We ran GGA-PBEsol on ScNi2Sb (P6_3/mmc, #194) and found that its unit cell volume is 123.0 Å³ and its number of formula units Z is 2.
We ran r²SCAN on Hf8Si (I4/mmm, #139) and found that its unit cell volume is 376.4 Å³ and its number of formula units Z is 2.
We ran MACE-MPA-0 (machine-learned potential) on KIn4 (I4/mmm) and found that its unit cell volume is 319.1 Å³ and its number of atoms in the cell is 10.
When Ca2AuBi (Fm-3m, #225) is calculated with r²SCAN+rVV10, the cell volume V is 426.4 Å³, the number of atoms in the cell is 16 and the volume per atom is 26.65 Å³.
When MgHgSi2As4 (I-4, #82) is calculated with r²SCAN, the unit cell volume is 378.7 Å³ and the number of formula units Z is 2.
When CsCl-type LiAg (Pm-3m, #221) is calculated with GGA-PBE, the unit cell volume (2 atoms) is 32.06 Å³.
When MgAu2O4 (I4_1/amd, #141) is calculated with r²SCAN+U+rVV10, the cell volume V (28 atoms) is 394.2 Å³ and the volume per atom is 14.08 Å³.
When ScNbO2(SeO3)2 (P2_1/c, #14) is calculated with HSE06, the conventional cell volume is 751.2 Å³ and the number of formula units Z is 4.